At the r2SCAN+rVV10 level, IrCd7In16Ge8As32 (Fmm2) shows a unit-cell volume (256 atoms) of 6735 Å³. According to DFT-PBEsol, HfZr3TiO10 (No. 160) has a unit cell volume (hexagonal axes, 45 atoms) of 470.0 Å³.